{"compound": "GaPt2LaGe", "space_group": "I4mm", "method": "PBEsol", "frequency of the lowest Γ-point optical mode (negative values denote imaginary frequencies) [cm-1]": 28.25}
{"compound": "CuCrSbO6", "space_group": "P42nm", "method": "r²SCAN+U", "Pugh ratio (K/G)": 2.42, "P-wave velocity VP [km s⁻¹]": 7.46, "transverse elastic wave velocity vt [km s⁻¹]": 3.85, "mean sound velocity vm [km s⁻¹]": 4.31, "ΘD [K]": 591, "minimum phonon thermal conductivity [W/m-K]": 1.8}
{"compound": "SnKS3", "space_group": "P-1", "system": "-4.5% biaxial strain in the (001) plane, other dimensions held", "method": "r²SCAN+D3(BJ)-ATM", "theoretical band gap Eg [eV]": 1.60}
{"compound": "SiNCl", "space_group": "Pca21", "method": "HSE06", "theoretical direct band gap [eV]": 7.07, "theoretical band gap with SOC [eV]": 6.96}
{"compound": "chalcopyrite magnesium silicon nitride", "method": "a fit to the RPA's screening (on r²SCAN's bands)", "inverse screening radius [Å⁻¹]": 1.41}
{"compound": "Pd4Sr3Si2", "space_group": "C2/m", "method": "r2SCAN", "formation energy [eV per atom]": -0.73}
{"compound": "rhombohedral lanthanum aluminium oxide", "system": "migration of the Pt interstitial, q = 0", "method": "r2SCAN", "3D migration barrier [eV]": 1.20}
{"compound": "C6H18F4GeP2", "space_group": "P21/c", "method": "r²SCAN+rVV10 shifted to the HSE06 gap", "refractive index in the long-wavelength limit": 1.61, "ε_inf": 2.58, "589 nm refractive index": 1.62, "long-wavelength birefringence": 0.009, "birefringence value (Δn) at λ = 589 nm": 0.011, "reciprocal dispersive power": 53}
{"compound": "Na2TlHoBr6", "space_group": "R3", "method": "r²SCAN+rVV10", "formation energy [eV per atom]": -1.75}
{"compound": "C15 Ir2Ho", "system": "(111) facet, outermost layer Ho, subsurface 3 Ir", "method": "r2SCAN", "E_vac − EF [eV]": 2.18}
{"compound": "MgPb4Se5", "space_group": "C2/m", "method": "HSE06", "theoretical direct band gap [eV]": 1.26}
{"compound": "TiAs2O6F2", "space_group": "P-3", "system": "on the lattice of TiP2O6F2", "method": "HSE06+D3", "frequency of the lowest Γ-point optical mode (negative values denote imaginary frequencies) [cm-1]": 83.59}
{"compound": "K2SiP2", "space_group": "Ibam", "method": "r²SCAN+rVV10", "shear modulus [GPa]": 13.9, "Young's modulus E [GPa]": 35.9, "Poisson's ratio σ": 0.29, "density [g/cm³]": 2.10, "bulk modulus [GPa]": 28.4, "universal elastic anisotropy (AU)": 2.7}
{"compound": "Zn4CoRu3La2", "space_group": "P-4m2", "method": "PBEsol", "frequency of the lowest Γ-point optical mode (negative values denote imaginary frequencies) [cm-1]": -73.79}
{"compound": "Mg2SiO4 (dimagnesium silicate)", "space_group": "Fddd", "measured": "Mg2SiO4 (forsterite, Pnma): bulk modulus 127.5 GPa (ultrasonic)", "method": "r2SCAN", "bulk elastic modulus [GPa]": 133}
{"compound": "Sn2Pd3Se2", "space_group": "R-3m", "method": "r2SCAN", "imaginary part of the interband dielectric function at 3 eV": 15, "imaginary part of the interband dielectric function at 5 eV": 6.9}